Calculated properties

BaAg2O2 (space group I41/amd, #141) / PET-OMat-S (machine-learned potential) (remark: without LO-TO splitting) / highest optical phonon frequency at Γ: 500 cm⁻¹
GeTaSe4 (space group C2/m, #12) / r²SCAN+rVV10 / net magnetic moment μ: 0.00 μB per atom
Ba2NiSeO6 (space group P63mc) / r²SCAN+U / largest site-resolved magnetic moment: 1.66 μ_B / μ0M: 0.00 T / magnetic energy difference ΔE = E_other − EFM (lowest-energy other order): -8 meV per magnetic atom
MnGa2MoO6 (space group C2/c, #15) / r²SCAN+U / effective mass of electrons: 6.60 m_e
Mg4Au2Ge (space group R-3m, #166) / r²SCAN / germanium electric field gradient (Vzz): 6.72 ×10²¹ V/m² / EFG asymmetry parameter η at the Ge site: 0.00 / Ge NQCC (absolute value): 31.8 MHz / highest pure quadrupole resonance frequency of germanium: 5.31 MHz
Ir2InSi (space group P2/m) / r²SCAN / volume-specific absorption cross-section σ_abs/V of a small sphere in H₂O (400–700 nm): 13 μm²/μm³ / volume-specific absorption cross-section σ_abs/V of a small sphere in H₂O (700–1350 nm): 8.1 μm²/μm³
ordered KTa0.5Nb0.5O3 (space group Imm2, #44) / PBEsol / highest Γ-point phonon frequency of the simulation cell: 901.0 cm⁻¹
BiF3 (bismuth trifluoride) (space group R-3c, #167) / r²SCAN / net magnetic moment μ: 0.00 μB per atom
Si3PCl (space group Pca21, #29) / HSE06 / calculated energy band gap: 2.41 eV
Lu4SO7 (space group Cm) / PBEsol / K0: 135 GPa
W2MoSe4S2 (space group P3m1, #156) / r²SCAN+rVV10 and r²SCAN / Fröhlich coupling constant α for holes: 0.021 / E_bind of the hole polaron: 0.74 meV / hole-polaron mass m_pol: 0.88 m_e
zinc-blende ZnS, hydrogen interstitial / r²SCAN with HSE06 band edges / spectral width of the emission at T = 300 K (h⁺ capture, initial q = -1): 0.48 eV